DFT results

We ran r2SCAN on Sc3NiGe3 in C2/m and found that its CIELAB lightness L* is 72, its redness (a*) is 0.00, its CIE b* is 1 and its CIELAB chroma C* is 1.

When ZnWN2 in P63/mmc (at T = 300 K) is calculated with r2SCAN, the median phonon group velocity (heat-carrying modes, κ_max direction) is 2.2 km s⁻¹ and the median τ_ph (heat carriers, highest-κ direction) is 5.9 ps.